Computed values

| Crystal | Symmetry | Method | Result |
|---|---|---|---|
| Ti2Ni2GeSi | Pmc21 | MACE-MPA-0 (machine-learned potential) | conventional cell volume 164.2 Å³; number of formula units Z 2; volume per atom 13.69 Å³ |
| Ba₃HfO₉Ti₂ | P3̄m1 | WC | unit cell volume 197.0 Å³; number of atoms in the cell 15 |